formula & symmetry & system & functional & remark & result \\
\hline
rhombohedral Li$_{7}$TaO$_{6}$ & R3, #146 & Ti incorporated on the Ta sublattice (TiTa) & r²SCAN with HSE06 band edges & - & unpaired electrons (charge +1) 2; unpaired electrons (charge 0) 1; unpaired electrons (charge -1) 0.00; unpaired electrons (charge -2) 1 \\
trigonal HfMo$_{2}$O$_{8}$ & P-31c, #163 & C incorporated on the O sublattice (CO), site 12i at 0.05 0.36 0.8 & r²SCAN+rVV10 with HSE06 band edges & - & unpaired electrons (charge +4) 0.00; unpaired electrons (charge +3) 1; unpaired electrons (charge +2) 0.00; unpaired electrons (charge 0) 0.00; unpaired electrons (charge -2) 0.00 \\
monoclinic Zn(N$_{3}$)$_{2}$ & P2$_{1}$/c, #14 & P incorporated on the N sublattice (PN), site 4e at 0.41 0.57 0.82 & r²SCAN+rVV10 with HSE06 band edges & - & unpaired electrons (charge +1) 1; unpaired electrons (charge 0) 0.00; unpaired electrons (charge -1) 1; unpaired electrons (charge -2) 0.00 \\
TiSnO3 & P21/m & interstitial H & r²SCAN+rVV10 with HSE06 band edges & further charges may be stable & unpaired electrons (charge +1) 0.00; unpaired electrons (charge 0) 1; unpaired electrons (charge -1) 0.00 \\
monoclinic Sr$_{4}$BiI$_{5}$ & C2/m, #12 & Sr interstitial ($\mathrm{Sr_{i}}$) & r²SCAN+rVV10 with HSE06 band edges & further charges may be stable & unpaired electrons (charge +2) 0.00; unpaired electrons (charge +1) 1 \\
PbFCl-type NdSF & - & missing S atom (VS) & r²SCAN with HSE06 band edges & further charges may be stable & unpaired electrons (charge +2) 0.00; unpaired electrons (charge +1) 1 \\
monoclinic CaMg(AsO$_{4}$)F & C2/c, #15 & Li incorporated on the Mg sublattice (LiMg) & r²SCAN with HSE06 band edges & - & unpaired electrons (charge +2) 1; unpaired electrons (charge +1) 0.00; unpaired electrons (charge 0) 1; unpaired electrons (charge -1) 0.00 \\
orthorhombic Ba$_{2}$BN$_{2}$F & Pnma, #62 & K incorporated on the Ba sublattice (KBa), site 4c at 0.18 0.25 0.51 & r²SCAN with HSE06 band edges & further charges may be stable & unpaired electrons (charge 0) 1; unpaired electrons (charge -1) 0.00 \\